DFT results

* BaMg2Sn2O7 in I4/mmm: DFT-r2SCAN electron DOS effective mass 0.32 mₑ, effective conduction band density of states (300 K) 4.6e+18 cm^-3, energy separation to the next conduction band 2.20 eV, hole effective mass m<sub>p</sub>* 1.6 mₑ, hole DOS effective mass 3.7 mₑ, N<sub>V</sub> (300 K) 1.8e+20 cm^-3
* TlSrUBr<sub>6</sub> in P-31c: r²SCAN+U electron DOS effective mass 2.7 mₑ, effective conduction band density of states (300 K) 1.1e+20 cm^-3, gap to the next-higher conduction band in the same spin channel 0.00 eV, energy of the opposite-spin conduction band minimum above the CBM 0.35 eV, hole DOS effective mass 28 mₑ, N<sub>V</sub> (300 K) 3.8e+21 cm^-3
* Ag<sub>3</sub>Br<sub>2</sub>F in Cmc2<sub>1</sub>: DFT-r2SCAN electron DOS effective mass 0.27 mₑ, effective conduction band density of states (300 K) 3.5e+18 cm^-3, energy separation to the next conduction band 2.90 eV, hole effective mass m<sub>p</sub>* 0.99 mₑ, hole DOS effective mass 1.5 mₑ, N<sub>V</sub> (300 K) 4.5e+19 cm^-3